GaTe (R3m), 2D form, number of layers: 2; PBE+D3(BJ); cleaving energy: 0.33 J/m2
CuSnO₂ (P4mm), 2D form, number of layers: 2; PBE+D3(BJ) (remark: doubtful: the k-mesh, or the interpolation on it, may be too coarse); cleaving energy: 0.45 J/m2
P-Cu₂WS₄, 2D form, number of layers: 2; r²SCAN+D3(BJ); cleaving energy: 0.35 J/m2
PAsO₄ (Pnma), 2D form, 1-layer slab; r²SCAN+D3(BJ); cleaving energy: 0.92 J/m2